According to r2SCAN+rVV10, tetragonal Ba2ZrSe2S2 [I4/mmm, No. 139] has a conduction-band effective mass parallel to the ab plane of 0.20 mₑ.

According to r2SCAN, monoclinic CuTi2O5 [C2/c, No. 15] has an electron m* (∥ b) of 4.2 mₑ, an effective electron mass at 10° to the c direction of 6.5 mₑ and an electron effective mass at 10° from the normal to the bc plane of 27 mₑ.

At the r2SCAN+rVV10 level, monoclinic Na3LaNp2Se6 [C2/m, No. 12] shows an electron m* (∥ b) of 0.38 mₑ, an electron m* (∥ a) of 0.39 mₑ and a conduction-band effective mass normal to the (001) plane of 0.67 mₑ.

At the r2SCAN+rVV10 level, monoclinic (NO2)RhF6 [P2/m, No. 10] shows an electron m* (∥ a) of 7.9 mₑ.

At the r2SCAN+U+rVV10 level, orthorhombic Ti2IBrCl2 [Pmn21, No. 31] shows an electron m* (∥ a) of 4.8 mₑ and an electron m* (∥ b) of 6.5 mₑ.

According to r2SCAN, Ba3CaSi2 [Ibam] has an electron m* (∥ a) of 0.13 mₑ, an electron effective mass along c of 0.15 mₑ and an electron m* (∥ b) of 1.1 mₑ.

According to r2SCAN, tetragonal LiCu2SbS4 [I-42m, No. 121] has a conduction-band effective mass parallel to the ab plane of 0.22 mₑ and an electron effective mass along c of 0.19 mₑ.

According to r2SCAN+rVV10, K2MnTe2 [Ibam] has an electron m* (∥ a) of 3.7 mₑ, an electron effective mass along c of 7.5 mₑ and an electron m* (∥ b) of 8.9 mₑ.

At the r2SCAN+U level, rhombohedral TlNi(BO3)2 [R-3, No. 148] shows a conduction-band effective mass parallel to the ab plane of 1.4 mₑ and an electron effective mass along c of 2.4 mₑ.

At the r2SCAN level, hexagonal TmAl3C3 [P63/mmc, No. 194] shows a conduction-band effective mass parallel to the ab plane of 0.26 mₑ and an electron effective mass along c of 0.60 mₑ.

According to r2SCAN+U+rVV10, monoclinic MnH2F6 [C2/c, No. 15] has an effective electron mass at 2° to the c direction of 16 mₑ and an electron effective mass at 2° from the normal to the bc plane of 40 mₑ.

At the r2SCAN+U level, Ca2MoO4 [Pbca] shows an electron m* (∥ b) of 5.6 mₑ, an electron m* (∥ a) of 6.0 mₑ and an electron effective mass along c of 29 mₑ.

At the r2SCAN+rVV10 level, triclinic C12H13NO4S [P-1, No. 2] shows an effective electron mass at 21° to the [110] direction of 3.7 mₑ, an effective electron mass at 3° to the [111] direction of 4.2 mₑ and an electron effective mass in a direction tilted 19 degrees from the a axis of 4.9 mₑ.

At the r2SCAN level, α-CsHF2 shows a conduction-band effective mass parallel to the ab plane of 0.47 mₑ and an electron effective mass along c of 0.69 mₑ.

According to r2SCAN, marcasite FeTe2 [Pnnm, No. 58] has an electron m* (∥ b) of 1.2 mₑ, an electron m* (∥ a) of 1.4 mₑ and an electron effective mass along c of 1.8 mₑ.

According to r2SCAN+U, BaVMoO6 [C2] has an electron effective mass in a direction tilted 5 degrees from the a axis of 3.7 mₑ, an electron m* (∥ b) of 5.3 mₑ and a me* (5° from c*) of 23 mₑ.